Computed values

Formula  Space group  System  Theory  Remark  Result
rubidium scandium selenide RbScSe$_2$  R$\bar{3}$m  substitutional arsenic on the selenium site  r2SCAN+rVV10, against HSE06's band edges  -  depth ΔE of the deepest defect level from the closer of E$_c$ and E$_v$ 0.74 eV; acceptor transition level relative to the valence band maximum 0.74 eV
Rh-In compound RhIn$_6$  P4/mmm  -  HISS+SOC  -  density of states within about 0.2 eV of the Fermi energy 0.396 states/eV per atom
strontium hafnium oxide SrHfO$_3$  Pnma  (001) slab, against: GaN  HSE06, as a correction to r2SCAN  from the mean of two faces 1.7 eV apart; about 1.9 eV more on a face of like energy  surface ionization energy I from DFT-HSE06 5.88 eV; surface HSE06 electron affinity 0.03 eV
TiTaRh2  P4/mmm  -  r2SCAN  -  product of resistivity and electron mean free path along the least favourable axis 27.6 ×10⁻¹⁶ Ω m²
Au-Ga-Bi compound Au$_3$Ga$_2$Bi  Pmmn  -  r2SCAN  -  lightness (L*) 87; a* value 0.00; b* value 1; CIELAB chroma C* 1
magnesium nickel oxide MgNi$_2$O$_4$  C2/m  -  r2SCAN+U  -  single-crystal elastic constant C11 298 GPa; single-crystal elastic constant C12 139 GPa; single-crystal elastic constant C13 110 GPa; single-crystal elastic constant C22 278 GPa; single-crystal elastic constant C23 121 GPa; single-crystal elastic constant C33 314 GPa
Au-Ag compound AuAg$_5$  C2/m  at 16 GPa  PBEsol  -  V/N 15.2 Å³/atom
SrBi2Te4  R-3m  -  r2SCAN+rVV10  -  occupation n_6s per Bi atom 2.0; occupied Bi 6s band centre relative to the VBM -10.78 eV; occupation n_6p per Bi atom 2.5; occupation n_5s per Te atom 1.9; occupied Te 5s band centre relative to the VBM -10.55 eV; occupation n_5p per Te atom 4.6
Y-Fe-Co compound Y$_2$Fe$_2$Co$_{15}$  R$\bar{3}$m  -  r2SCAN with spin–orbit coupling  -  orbital moment of Y for a-axis magnetisation -0.010 μB
zirconium gallium aluminum silicide ZrGaAlSi  I$\bar{4}$m2  (101) slab  r2SCAN  -  γ$_{surf}$ 1.17 J/m^2
BaSr$_2$CaSb$_2$O  I4mm  -  SCAN0  -  theoretical lowest direct band-gap energy E$_{dir}$ 2.378 eV
BaBiInBr6  P-31c  -  r2SCAN+rVV10  -  main component V$_{zz}$ of the EFG tensor at Ba 5.09 ×10²¹ V/m²; quadrupole asymmetry parameter for barium 0.00; Ba quadrupolar coupling magnitude 29.0 MHz; highest NQR transition frequency for Ba 14.5 MHz; main component V$_{zz}$ of the EFG tensor at Bi 1.64 ×10²¹ V/m²; quadrupole asymmetry parameter for bismuth 0.00
SeBr2Cl3F6  C2/m  -  r2SCAN+rVV10  -  imaginary part of the interband dielectric function at 0.5 eV 0.00; imaginary part of the interband dielectric function at 0.75 eV 0.00; imaginary part of the interband dielectric function at 1 eV 0.04; imaginary part of the interband dielectric function at 1.25 eV 3.3; imaginary part of the interband dielectric function at 1.5 eV 10; imaginary part of the interband dielectric function at 2 eV 2.5
Ca-Hf-Bi compound CaHfBi$_2$  R3m  -  r2SCAN+rVV10  -  optical reflectivity R at 450 nm 39 %; optical reflectivity R at 550 nm 38 %; optical reflectivity R at 633 nm 36 %; optical reflectivity R at 650 nm 37 %
La-Bi compound La$_3$Bi  Pm$\bar{3}$m  -  r2SCAN+rVV10  -  real part of the dielectric constant at a wavelength of 633 nm -11; imaginary permittivity ε″ at 633 nm 13
Na$_6$OCl$_4$  R$\bar{3}$c  -  r2SCAN  -  average electron effective mass 0.42 m₀
YSc3O6  P21/m  -  r2SCAN  -  RMS atomic displacement (Y, a axis, 298 K) 0.065 Å; square root of the b-axis mean-square displacement of Y at 298 K 0.058 Å; Y c-axis RMS displacement at 298 K 0.060 Å; RMS atomic displacement (Sc, a axis, 298 K) 0.066 Å; square root of the b-axis mean-square displacement of Sc at 298 K 0.062 Å; Sc c-axis RMS displacement at 298 K 0.062 Å
Zr-Rh-Pd-Au compound ZrRhPdAu  Pmmm  -  PBEsol+DMFT  -  largest lasting magnetic moment of any d shell in the paramagnetic regime 0.003 μB; max. d-shell μ$_{inst}$ 1.175 μB; quasi-particle mass in units of the bare band mass 1.016
BaSr2GaO4F  I4/mcm  -  r2SCAN  -  energy above the convex hull 0.0 meV atom⁻¹; cohesive energy (E$_{coh}$) 5.35 eV atom⁻¹; ρ 5.67 g/cc
zinc beryllium selenide Zn$_3$BeSe$_4$  P$\bar{4}$3m  -  r2SCAN  -  single-crystal elastic constant C11 98.7 GPa; single-crystal elastic constant C12 53.3 GPa; single-crystal elastic constant C44 46.3 GPa
silver plutonium oxide Ag$_2$PuO$_4$  P2/m  -  r2SCAN  -  valence-band effective DOS at 300 K 2.4e+19 cm⁻³; energy separation to the next valence band of the same spin 0.37 eV; energy offset to the valence-band maximum of the other spin channel 0.05 eV
Ru-Co-Cu-Al compound RuCoCuAl  P4mm  -  MACE-MPA-0 (machine-learned potential)  -  C44 124.5 GPa; polycrystalline Poisson's ratio ν (Hill average) 0.318
Sc16Co24Ir7Ag  C2/m  (10-1) surface  r2SCAN  -  γ$_{surf}$ 2.03 J/m^2
I-42d ZnSnP2(101) on I-42d ZnGeAs2(101), fit 3  -  -  r2SCAN+rVV10  not checked against measurements  valence-band offset (ZnSnP$_2$ minus ZnGeAs$_2$) -0.37 eV; conduction-band offset (ZnSnP$_2$ minus ZnGeAs$_2$) 0.32 eV